Computed values

At the r²SCAN+rVV10 level, PbBi2Te4 on WSi2N4 shows a binding energy Eb of 16.17 meV/Å², a d_interlayer of 3.534 Å and an interface dipole (ID) of 0.147 eV.
At the r²SCAN+rVV10 level, a vertical CaFI/ZrSeS heterostructure of monolayers shows a binding energy Eb of 11.1 meV/Å², a d_interlayer of 3.59 Å and an interface dipole (ID) of -0.0762 eV.
According to r²SCAN+rVV10, a vertical CaI₂/PtTe₂ heterostructure of monolayers has a binding energy Eb of 9.79 meV/Å², a d_interlayer of 3.89 Å and an interface dipole (ID) of -0.106 eV.
According to r²SCAN+rVV10, a vertical WSSe/PtTeS heterostructure of monolayers (remark: unreliable, as it has next to no gap) has a binding energy Eb of 16.84 meV/Å², a d_interlayer of 3.324 Å and an interface dipole (ID) of -0.335 eV.
At the r²SCAN+rVV10 level, a vertical MoS₂/PtS₂ heterostructure of monolayers shows a binding energy Eb of 16.1 meV/Å², a d_interlayer of 3.39 Å and an interface dipole (ID) of -0.0125 eV.
According to r²SCAN+rVV10, a vertical LaOBr/Bi₂Se₃ heterostructure of monolayers has a binding energy Eb of 11.1 meV/Å², a d_interlayer of 3.43 Å and an interface dipole (ID) of -0.0876 eV.
According to r²SCAN+rVV10, a vertical HfNCl/MoS₂ heterostructure of monolayers has a binding energy Eb of 15.1 meV/Å², a d_interlayer of 3.38 Å and an interface dipole (ID) of -0.0892 eV.
According to r²SCAN+rVV10, a vertical WTe₂/SnSe heterostructure of monolayers has a binding energy Eb of 20.8 meV/Å², a d_interlayer of 3.54 Å and an interface dipole (ID) of -0.0758 eV.
At the r²SCAN+rVV10 level, a vertical Mo₀.₂₅W₀.₇₅Se₂/MoTe₂ heterostructure of monolayers shows a binding energy Eb of 17.2 meV/Å², a d_interlayer of 3.73 Å and an interface dipole (ID) of 0.0187 eV.
According to r²SCAN+rVV10, a vertical Mo₀.₅W₀.₅S₂/PtTeS heterostructure of monolayers has a binding energy Eb of 16.5 meV/Å², a d_interlayer of 3.31 Å and an interface dipole (ID) of -0.127 eV.
At the r²SCAN+rVV10 level, a vertical HfS₂/MoSeS heterostructure of monolayers shows a binding energy Eb of 15.5 meV/Å², a d_interlayer of 3.34 Å and an interface dipole (ID) of -0.00278 eV.
According to r²SCAN+rVV10, MgCl2 on SbI3 has a binding energy Eb of 8.39 meV/Å², a d_interlayer of 3.63 Å and an interface dipole (ID) of -0.0476 eV.
According to r²SCAN+rVV10, CdBr2 on GaS has a binding energy Eb of 10.7 meV/Å², a d_interlayer of 3.54 Å and an interface dipole (ID) of -0.0168 eV.